rhombohedral Si$_5$O(PO$_4$)$_6$ (R-3), calculated at 600 K by r2SCAN meta-GGA => κ$_L$ ∥ a (within one 100 nm grain) 3.7 W m⁻¹ K⁻¹, b-axis lattice thermal conductivity of a single 100 nm grain 3.7 W m⁻¹ K⁻¹, lattice thermal conductivity κ$_L$ of an individual 100 nm crystallite along the c axis 3.0 W m⁻¹ K⁻¹